First-principles data

Formula  Symmetry  Case  Theory  Remark  Result
CaPbTe2  P4/mmm  temperature: 300, mass of: Ca, mass: 207.2  Boltzmann equation in r2SCAN, with Ca's mass set to 207.2  -  mean lattice thermal conductivity at 300 K by the Boltzmann equation in r2SCAN, with one element's mass changed 2.08 W/(m K); lattice thermal conductivity in its best direction at 300 K by the Boltzmann equation in r2SCAN, with one element's mass changed 2.23 W/(m K); lattice thermal conductivity in its worst direction at 300 K by the Boltzmann equation in r2SCAN, with one element's mass changed 2.01 W/(m K); ratio of the best direction's lattice thermal conductivity to the worst's at 300 K by the Boltzmann equation in r2SCAN, with one element's mass changed 1.11; mean lattice thermal conductivity with one isotope of each element at 300 K by the Boltzmann equation in r2SCAN, with one element's mass changed 2.09 W/(m K); mean width of the phonons, as a share of their frequency, at 300 K by the Boltzmann equation in r2SCAN, with one element's mass changed 3.33 %
Rb2SnTe4  Pnma  temperature: 300, mass of: Rb, mass: 132.9  Boltzmann equation in r2SCAN+rVV10, with Rb's mass set to 132.9  -  mean lattice thermal conductivity at 300 K by the Boltzmann equation in r2SCAN, with one element's mass changed 0.28 W/(m K); lattice thermal conductivity in its best direction at 300 K by the Boltzmann equation in r2SCAN, with one element's mass changed 0.32 W/(m K); lattice thermal conductivity in its worst direction at 300 K by the Boltzmann equation in r2SCAN, with one element's mass changed 0.23 W/(m K); ratio of the best direction's lattice thermal conductivity to the worst's at 300 K by the Boltzmann equation in r2SCAN, with one element's mass changed 1.40; mean lattice thermal conductivity with one isotope of each element at 300 K by the Boltzmann equation in r2SCAN, with one element's mass changed 0.28 W/(m K); mean width of the phonons, as a share of their frequency, at 300 K by the Boltzmann equation in r2SCAN, with one element's mass changed 5.10 %
Cs4FeGa3S8  P1  temperature: 300, mass of: Cs, mass: 23.0  Boltzmann equation in r2SCAN, with Cs's mass set to 23  without scattering by spins  mean lattice thermal conductivity at 300 K by the Boltzmann equation in r2SCAN, with one element's mass changed 1.26 W/(m K); lattice thermal conductivity in its best direction at 300 K by the Boltzmann equation in r2SCAN, with one element's mass changed 2.62 W/(m K); lattice thermal conductivity in its worst direction at 300 K by the Boltzmann equation in r2SCAN, with one element's mass changed 0.56 W/(m K); ratio of the best direction's lattice thermal conductivity to the worst's at 300 K by the Boltzmann equation in r2SCAN, with one element's mass changed 4.66; mean lattice thermal conductivity with one isotope of each element at 300 K by the Boltzmann equation in r2SCAN, with one element's mass changed 1.27 W/(m K); lattice thermal conductivity along a at 300 K by the Boltzmann equation in r2SCAN, with one element's mass changed 2.62 W/(m K)
TiSn3O8  Cmmm  temperature: 300, mass of: Ti, mass: 118.7  Boltzmann equation in r2SCAN, with Ti's mass set to 118.7  -  mean lattice thermal conductivity at 300 K by the Boltzmann equation in r2SCAN, with one element's mass changed 22.62 W/(m K); lattice thermal conductivity in its best direction at 300 K by the Boltzmann equation in r2SCAN, with one element's mass changed 27.30 W/(m K); lattice thermal conductivity in its worst direction at 300 K by the Boltzmann equation in r2SCAN, with one element's mass changed 20.13 W/(m K); ratio of the best direction's lattice thermal conductivity to the worst's at 300 K by the Boltzmann equation in r2SCAN, with one element's mass changed 1.36; mean lattice thermal conductivity with one isotope of each element at 300 K by the Boltzmann equation in r2SCAN, with one element's mass changed 23.28 W/(m K); mean width of the phonons, as a share of their frequency, at 300 K by the Boltzmann equation in r2SCAN, with one element's mass changed 1.20 %
Mg2O3V  P-3m1  temperature: 300, mass of: V, mass: 58.7  Boltzmann equation in r2SCAN, with V's mass set to 58.7  without scattering by spins  mean lattice thermal conductivity at 300 K by the Boltzmann equation in r2SCAN, with one element's mass changed 25.83 W/(m K); lattice thermal conductivity in its best direction at 300 K by the Boltzmann equation in r2SCAN, with one element's mass changed 27.55 W/(m K); lattice thermal conductivity in its worst direction at 300 K by the Boltzmann equation in r2SCAN, with one element's mass changed 22.37 W/(m K); ratio of the best direction's lattice thermal conductivity to the worst's at 300 K by the Boltzmann equation in r2SCAN, with one element's mass changed 1.23; mean lattice thermal conductivity with one isotope of each element at 300 K by the Boltzmann equation in r2SCAN, with one element's mass changed 27.75 W/(m K); lattice thermal conductivity along a at 300 K by the Boltzmann equation in r2SCAN, with one element's mass changed 27.55 W/(m K)
HgBeSe2  I-42d  temperature: 300, mass of: Hg, mass: 112.4  Boltzmann equation in r2SCAN, with Hg's mass set to 112.4  -  mean lattice thermal conductivity at 300 K by the Boltzmann equation in r2SCAN, with one element's mass changed 2.09 W/(m K); lattice thermal conductivity in its best direction at 300 K by the Boltzmann equation in r2SCAN, with one element's mass changed 2.16 W/(m K); lattice thermal conductivity in its worst direction at 300 K by the Boltzmann equation in r2SCAN, with one element's mass changed 1.96 W/(m K); ratio of the best direction's lattice thermal conductivity to the worst's at 300 K by the Boltzmann equation in r2SCAN, with one element's mass changed 1.10; mean lattice thermal conductivity with one isotope of each element at 300 K by the Boltzmann equation in r2SCAN, with one element's mass changed 2.10 W/(m K); mean width of the phonons, as a share of their frequency, at 300 K by the Boltzmann equation in r2SCAN, with one element's mass changed 3.00 %
MgO8Zn7  P3m1  temperature: 300, mass of: Mg, mass: 40.1  Boltzmann equation in r2SCAN, with Mg's mass set to 40.1  -  mean lattice thermal conductivity at 300 K by the Boltzmann equation in r2SCAN, with one element's mass changed 32.98 W/(m K); lattice thermal conductivity in its best direction at 300 K by the Boltzmann equation in r2SCAN, with one element's mass changed 37.23 W/(m K); lattice thermal conductivity in its worst direction at 300 K by the Boltzmann equation in r2SCAN, with one element's mass changed 30.85 W/(m K); ratio of the best direction's lattice thermal conductivity to the worst's at 300 K by the Boltzmann equation in r2SCAN, with one element's mass changed 1.21; mean lattice thermal conductivity with one isotope of each element at 300 K by the Boltzmann equation in r2SCAN, with one element's mass changed 36.06 W/(m K); mean width of the phonons, as a share of their frequency, at 300 K by the Boltzmann equation in r2SCAN, with one element's mass changed 0.85 %